Calculated properties

Formula	Method	Energy per unit interface area [J/m2]
TaSi$_2$ deposited on CdSe(10$\bar{1}$0)	DFT-r2SCAN	1.76
Ca on Ga2AsP(110)	DFT-r2SCAN	-3.05